Bi2Te2Se (R-3m), sheet, 2 layers; PBE+D3(BJ); cleavage energy Ecl 0.44 J m-2
GaInSSe (P3m1), sheet, 2 ML; PBE+D3(BJ); cleavage energy Ecl 0.31 J m-2
WS3 (P4/ncc), sheet, 2 layers; rev-vdW-DF2; cleavage energy Ecl 0.32 J m-2
WS2 (tungsten disulfide) (P6_3/mmc), sheet, 1-layer slab; vdW-DF; cleavage energy Ecl 0.32 J m-2
SnGeSb4Se8 (Cm), sheet, 1-layer slab; PET-OMat-S+D3(BJ) (machine-learned potential); cleavage energy Ecl 0.43 J m-2
4Hb-TaSe2 (P63/mmc), sheet, 1 layer; PBE+D3(BJ); cleavage energy Ecl 0.69 J m-2
SnVS2Se2 (Pm), sheet, 2 ML; PBE+D3(BJ); cleavage energy Ecl 0.46 J m-2
TaWSe4 (C2/m), sheet, 1 layer; optB88-vdW; cleavage energy Ecl 0.42 J m-2
BiSbS3 (P2_1/m), sheet, 2 ML; r2SCAN+D3(BJ)-ATM; cleavage energy Ecl 0.22 J m-2
WSSe (P-3m1), sheet, 3 layers; PBE+D3(BJ); cleavage energy Ecl 0.60 J m-2
Ga3Te2Se (Cm), sheet, 2 ML; PET-MAD-S 1.6+D3(BJ) (machine-learned potential); cleavage energy Ecl 0.27 J m-2
BiSbSeTe2 (P2/m), sheet, 3 layers; PBE+D3(BJ); cleavage energy Ecl 0.43 J m-2
3R-molybdenum disulfide (R3m), sheet, 3 ML; PBE+D3(BJ); cleavage energy Ecl 0.55 J m-2
SnTiSe4 (Pmn2_1), sheet, 1-layer slab; rVV10; cleavage energy Ecl 0.38 J m-2
monoclinic arsenic triselenide (P2_1/c), sheet, 1-layer slab; PBE+D3(BJ); cleavage energy Ecl 0.43 J m-2
GeTe (germanium telluride) (Ibam), sheet, 1-layer slab; rev-vdW-DF2; cleavage energy Ecl 0.18 J m-2